Simulation summary

tetragonal NaCu$_{2}$VO$_{4}$ (#121) (temperature: 600, bands: hse06, carriers: holes, doping: 19) was studied in AMSET without the carriers' screening of phonons (r²SCAN's bands fitted to HSE06's, with spin-orbit coupling), where its hole mobility at 600 K (AMSET) equals 1 cm2/V·s, its AMSET hole mobility along the second-best axis at 600 K equals 1 cm2/V·s, its polar optical phonon (POP) fraction of intrinsic hole scattering at 600 K equals 86 %, its Fröhlich scattering rate for holes in the pristine material at 600 K equals 303.6 per ps, its AMSET-calculated mobility at 600 K for a hole concentration of 10¹⁹ cm⁻³ equals 1 cm2/V·s and its AMSET electrical conductivity at 600 K for a hole concentration of 10¹⁹ cm⁻³ equals 2 S/cm.
Within AMSET without the carriers' screening of phonons (r²SCAN's bands fitted to HSE06's, without spin-orbit coupling), monoclinic SiTe$_{2}$ (silicon ditelluride) (#15) (temperature: 600, bands: hse06, carriers: holes, doping: 19) is found to have a hole mobility at 600 K (AMSET) of 13 cm2/V·s, an AMSET hole mobility along the second-best axis at 600 K of 12 cm2/V·s, a polar optical phonon (POP) fraction of intrinsic hole scattering at 600 K of 83 %, a Fröhlich scattering rate for holes in the pristine material at 600 K of 92.3 per ps, an AMSET-calculated mobility at 600 K for a hole concentration of 10¹⁹ cm⁻³ of 9 cm2/V·s and an AMSET electrical conductivity at 600 K for a hole concentration of 10¹⁹ cm⁻³ of 15 S/cm.
Within AMSET without the carriers' screening of phonons (r²SCAN's bands fitted to HSE06's, with spin-orbit coupling), Na2MgSi (P63/mmc) (temperature: 600, bands: hse06, carriers: holes, doping: 19) is found to have a hole mobility at 600 K (AMSET) of 28 cm2/V·s, an AMSET hole mobility along the second-best axis at 600 K of 42 cm2/V·s, a polar optical phonon (POP) fraction of intrinsic hole scattering at 600 K of 81 %, a Fröhlich scattering rate for holes in the pristine material at 600 K of 79.7 per ps, an AMSET-calculated mobility at 600 K for a hole concentration of 10¹⁹ cm⁻³ of 25 cm2/V·s and an AMSET electrical conductivity at 600 K for a hole concentration of 10¹⁹ cm⁻³ of 48 S/cm.
monoclinic BiInS$_{3}$ (#11) was studied in AMSET without the carriers' screening of phonons (r²SCAN's bands fitted to HSE06's, with spin-orbit coupling), where its hole mobility at 600 K (AMSET) equals 4 cm2/V·s, its (S²σ)_max for hole doping (AMSET, T = 600 K) equals 11.4 μW/(cm K²), its thermoelectric power from AMSET for 10¹⁹ holes/cm³ at 600 K equals 522 uV/K, its p-type zT_max at 600 K for an assumed κ$_{lat}$ equals 0.52, its AMSET hole mobility along the second-best axis at 600 K equals 5 cm2/V·s and its Fröhlich scattering rate for holes in the pristine material at 600 K equals 354.7 per ps.
Within AMSET without the carriers' screening of phonons (r²SCAN's bands fitted to HSE06's, with spin-orbit coupling), Zn2AuAlTe4 (I-42m) (temperature: 600, bands: hse06, carriers: holes, doping: 19) is found to have a hole mobility at 600 K (AMSET) of 37 cm2/V·s, an AMSET hole mobility along the second-best axis at 600 K of 36 cm2/V·s, a polar optical phonon (POP) fraction of intrinsic hole scattering at 600 K of 95 %, a Fröhlich scattering rate for holes in the pristine material at 600 K of 81.3 per ps, an AMSET-calculated mobility at 600 K for a hole concentration of 10¹⁹ cm⁻³ of 31 cm2/V·s and an AMSET electrical conductivity at 600 K for a hole concentration of 10¹⁹ cm⁻³ of 49 S/cm.
rhombohedral BiGeTe$_{3}$ (#148) (temperature: 600, bands: hse06, carriers: holes, doping: 19) was studied in AMSET without the carriers' screening of phonons (r²SCAN's bands fitted to HSE06's, with spin-orbit coupling), where its hole mobility at 600 K (AMSET) equals 16 cm2/V·s, its AMSET hole mobility along the second-best axis at 600 K equals 16 cm2/V·s, its polar optical phonon (POP) fraction of intrinsic hole scattering at 600 K equals 92 %, its Fröhlich scattering rate for holes in the pristine material at 600 K equals 133.4 per ps, its AMSET-calculated mobility at 600 K for a hole concentration of 10¹⁹ cm⁻³ equals 15 cm2/V·s and its AMSET electrical conductivity at 600 K for a hole concentration of 10¹⁹ cm⁻³ equals 24 S/cm.